Calculated properties

Within r2SCAN, Gd6WO12 (R-3) (absolute temperature 600 K) is found to have a lattice thermal conductivity (κl) along [100] of 2.1 W/m-K, a LTC along the b-axis of 2.1 W/m-K and a κ_lat (c axis) of 2.5 W/m-K.